DFT results

Mg₂HgSe₃ (Cc); r2SCAN+rVV10; theoretical least direct gap: 1.73 eV; theoretical band gap with spin-orbit coupling: 1.63 eV
Rb3LaPm2Te6 (C2/m); DFT-HSE06 (remark: 4f levels left out); theoretical least direct gap: 2.52 eV
Li₂PaMoO₆ (P1̄); DFT-HSE06; theoretical least direct gap: 1.64 eV
NdB3O6 (C2/c); DFT-HSE06 (remark: 4f levels left out); theoretical least direct gap: 7.47 eV; theoretical band gap with spin-orbit coupling: 7.38 eV
W(PO₄)F (C2/c); DFT-HSE06; theoretical least direct gap: 2.09 eV
MnSbO4 (Cmmm); DFT-HSE06; theoretical least direct gap: 3.50 eV; theoretical band gap with spin-orbit coupling: 3.42 eV
SrBe₂Si₂O₇ (Pmn2₁); DFT-HSE06; theoretical least direct gap: 7.73 eV
Ce₂PuO₄Se (P4/mmm); DFT-HSE06; theoretical least direct gap: 1.41 eV
CaYMgTaO₆ (Pc); DFT-r2SCAN; theoretical least direct gap: 5.01 eV
InTcI₆ (C2/m); DFT-HSE06; theoretical least direct gap: 1.52 eV
LaAuS₂ (C2/m); r2SCAN+rVV10; theoretical least direct gap: 1.66 eV; theoretical band gap with spin-orbit coupling: 1.57 eV
α-bismuth ferrite; DFT-HSE06; theoretical least direct gap: 3.57 eV; density: 8.28 g/cm³; energy above competing phases: 25 meV/atom; vs measured: density = 8.33 g/cm³ (rhombohedral R3c, powder, X-ray density, XRD Rietveld)
C₁₂H₁₆INO₂S (P2₁); DFT-HSE06; theoretical least direct gap: 4.84 eV; theoretical band gap with spin-orbit coupling: 4.65 eV; theoretical least direct gap with spin-orbit coupling: 4.66 eV
CeRu4P12 (Im-3); r2SCANh; theoretical least direct gap: 0.59 eV; vs measured: band gap = 0.09 eV (filled skutterudite, resistivity)
CsNa3PbO4 (P-1); DFT-HSE06; theoretical least direct gap: 3.03 eV; theoretical band gap with spin-orbit coupling: 3.03 eV; theoretical least direct gap with spin-orbit coupling: 3.03 eV
NaMgHgSb (F-43m); DFT-HSE06; theoretical least direct gap: 0.77 eV; theoretical band gap with spin-orbit coupling: 0.24 eV; theoretical least direct gap with spin-orbit coupling: 0.53 eV